Task: estimate the HSE06 with spin–orbit coupling result for electrons as charge carriers in Cs2Te3 (Cmc21).
Answer: peak relaxation-time-normalized power factor at 300 K 6.1 ×10¹⁰ W/(m K² s), peak relaxation-time-normalized power factor at 600 K 15 ×10¹⁰ W/(m K² s) and peak relaxation-time-normalized power factor at 900 K 24 ×10¹⁰ W/(m K² s)

Q: What does HSE06 with spin–orbit coupling give for electrons as charge carriers in ordered CuBSe1.5S0.5 (C2)?
A: The peak relaxation-time-normalized power factor at 300 K is 7.2 ×10¹⁰ W/(m K² s), the peak relaxation-time-normalized power factor at 600 K is 24 ×10¹⁰ W/(m K² s) and the peak relaxation-time-normalized power factor at 900 K is 45 ×10¹⁰ W/(m K² s).

Q: What does r2SCAN with spin–orbit coupling give for holes in SrZn2N2 (P-3m1) (remark: The undoped crystal's own electrons and holes change the coefficient by 10 μV/K or more up to 10¹⁸ per cm³ at 900 K, and the second set's often at heavier doping and lower temperature too. Those values hang on the gap, and on giving electrons and holes the same relaxation time. r2SCAN usually makes a gap too narrow. HSE06 gives these bands a gap of 1.65 eV)?
A: The peak relaxation-time-normalized power factor at 300 K is 11 ×10¹⁰ W/(m K² s), the peak relaxation-time-normalized power factor at 600 K is 36 ×10¹⁰ W/(m K² s) and the peak relaxation-time-normalized power factor at 900 K is 63 ×10¹⁰ W/(m K² s).

Q: What does r2SCAN with spin–orbit coupling give for holes in InS (Pnnm)?
A: The peak relaxation-time-normalized power factor at 300 K is 7.0 ×10¹⁰ W/(m K² s), the peak relaxation-time-normalized power factor at 600 K is 19 ×10¹⁰ W/(m K² s) and the peak relaxation-time-normalized power factor at 900 K is 34 ×10¹⁰ W/(m K² s).

Q: What does r2SCAN with spin–orbit coupling give for holes in SiTe2 (I-42d) (remark: The undoped crystal's own electrons and holes change the coefficient by 10 μV/K or more up to 10¹⁸ per cm³ at 900 K, and the second set's often at heavier doping and lower temperature too. Those values hang on the gap, and on giving electrons and holes the same relaxation time. r2SCAN usually makes a gap too narrow. HSE06 gives these bands a gap of 1.35 eV)?
A: The peak relaxation-time-normalized power factor at 300 K is 9.5 ×10¹⁰ W/(m K² s), the peak relaxation-time-normalized power factor at 600 K is 26 ×10¹⁰ W/(m K² s) and the peak relaxation-time-normalized power factor at 900 K is 38 ×10¹⁰ W/(m K² s).

Task: estimate the r2SCAN with spin–orbit coupling result for holes in Ba2SrBi2 (Cmc21) (remark: The undoped crystal's own electrons and holes change the coefficient by 10 μV/K or more up to 10¹⁹ per cm³ at 900 K, and the second set's often at heavier doping and lower temperature too. Those values hang on the gap, and on giving electrons and holes the same relaxation time. r2SCAN usually makes a gap too narrow. HSE06 gives these bands a gap of 0.88 eV).
Answer: peak relaxation-time-normalized power factor at 300 K 4.4 ×10¹⁰ W/(m K² s), peak relaxation-time-normalized power factor at 600 K 7.5 ×10¹⁰ W/(m K² s) and peak relaxation-time-normalized power factor at 900 K 10 ×10¹⁰ W/(m K² s)

Task: estimate the HSE06 with spin–orbit coupling result for electrons in K2ZnSb(SH)S3 (P-1).
Answer: peak relaxation-time-normalized power factor at 300 K 9.8 ×10¹⁰ W/(m K² s), peak relaxation-time-normalized power factor at 600 K 15 ×10¹⁰ W/(m K² s) and peak relaxation-time-normalized power factor at 900 K 18 ×10¹⁰ W/(m K² s)

Q: What does HSE06 with spin–orbit coupling give for electrons in Ru2Si3 (Pbcn)?
A: The peak relaxation-time-normalized power factor at 300 K is 8.7 ×10¹⁰ W/(m K² s), the peak relaxation-time-normalized power factor at 600 K is 20 ×10¹⁰ W/(m K² s) and the peak relaxation-time-normalized power factor at 900 K is 28 ×10¹⁰ W/(m K² s).

Q: What does r2SCAN with spin–orbit coupling give for holes in keutschite (AgCu2AsS4) (remark: The undoped crystal's own electrons and holes change the coefficient by 10 μV/K or more up to 10¹⁹ per cm³ at 600 K and up to 10²⁰ at 900 K, and the second set's often at heavier doping and lower temperature too. Those values hang on the gap, and on giving electrons and holes the same relaxation time. r2SCAN usually makes a gap too narrow. HSE06 gives these bands a gap of 1.21 eV)?
A: The peak relaxation-time-normalized power factor at 300 K is 16 ×10¹⁰ W/(m K² s), the peak relaxation-time-normalized power factor at 600 K is 48 ×10¹⁰ W/(m K² s) and the peak relaxation-time-normalized power factor at 900 K is 69 ×10¹⁰ W/(m K² s).

Q: What does r2SCAN with spin–orbit coupling give for holes in Cs2LiVO4 (Cmc21) (remark: The holes are so heavy that they may hop rather than move in bands, which the calculation assumes)?
A: The peak relaxation-time-normalized power factor at 300 K is 11 ×10¹⁰ W/(m K² s), the peak relaxation-time-normalized power factor at 600 K is 11 ×10¹⁰ W/(m K² s) and the peak relaxation-time-normalized power factor at 900 K is 10 ×10¹⁰ W/(m K² s).

Task: estimate the HSE06 with spin–orbit coupling result for holes in NiN2Se2 (C2/m).
Answer: peak relaxation-time-normalized power factor at 300 K 5.9 ×10¹⁰ W/(m K² s), peak relaxation-time-normalized power factor at 600 K 10 ×10¹⁰ W/(m K² s) and peak relaxation-time-normalized power factor at 900 K 12 ×10¹⁰ W/(m K² s)

Task: estimate the r2SCAN with spin–orbit coupling result for holes in chernovite-(Y) (YAsO4).
Answer: peak relaxation-time-normalized power factor at 300 K 23 ×10¹⁰ W/(m K² s), peak relaxation-time-normalized power factor at 600 K 49 ×10¹⁰ W/(m K² s) and peak relaxation-time-normalized power factor at 900 K 58 ×10¹⁰ W/(m K² s)

Q: What does HSE06 with spin–orbit coupling give for holes in Sr3Se2S (Immm)?
A: The peak relaxation-time-normalized power factor at 300 K is 6.3 ×10¹⁰ W/(m K² s), the peak relaxation-time-normalized power factor at 600 K is 18 ×10¹⁰ W/(m K² s) and the peak relaxation-time-normalized power factor at 900 K is 35 ×10¹⁰ W/(m K² s).

Task: estimate the HSE06 with spin–orbit coupling result for electrons as charge carriers in ordered Mg0.5Cd0.5S (Cm).
Answer: peak relaxation-time-normalized power factor at 300 K 2.0 ×10¹⁰ W/(m K² s), peak relaxation-time-normalized power factor at 600 K 5.4 ×10¹⁰ W/(m K² s) and peak relaxation-time-normalized power factor at 900 K 9.7 ×10¹⁰ W/(m K² s)

Task: estimate the r2SCAN with spin–orbit coupling result for holes in Au3ScO6 (P-1) (remark: The undoped crystal's own electrons and holes change the coefficient by 10 μV/K or more up to 10¹⁸ per cm³ at 900 K, and the second set's often at heavier doping and lower temperature too. Those values hang on the gap, and on giving electrons and holes the same relaxation time. r2SCAN usually makes a gap too narrow. HSE06 gives these bands a gap of 2.52 eV).
Answer: peak relaxation-time-normalized power factor at 300 K 10 ×10¹⁰ W/(m K² s), peak relaxation-time-normalized power factor at 600 K 26 ×10¹⁰ W/(m K² s) and peak relaxation-time-normalized power factor at 900 K 33 ×10¹⁰ W/(m K² s)

Task: estimate the HSE06 with spin–orbit coupling result for holes in GaAl2Sb3 (Cc).
Answer: peak relaxation-time-normalized power factor at 300 K 5.0 ×10¹⁰ W/(m K² s), peak relaxation-time-normalized power factor at 600 K 16 ×10¹⁰ W/(m K² s) and peak relaxation-time-normalized power factor at 900 K 32 ×10¹⁰ W/(m K² s)